DFT results

orthorhombic barium scandium aluminum telluride Ba₂ScAlTe₅ (Cmc2₁) was studied in r2SCAN and r2SCAN+rVV10, where its highest polar LO phonon frequency equals 358 cm⁻¹. orthorhombic WO(PO₄) (P2₁2₁2₁) was studied in r2SCAN+U and HSE06, where its highest polar LO phonon frequency equals 1242 cm⁻¹. monoclinic indium(II) selenide (C2/m) was studied in r2SCAN and r2SCAN+rVV10, where its highest polar LO phonon frequency equals 203 cm⁻¹. RbSbF6 (R-3) was studied in r²SCAN, where its highest polar LO phonon frequency equals 680 cm⁻¹.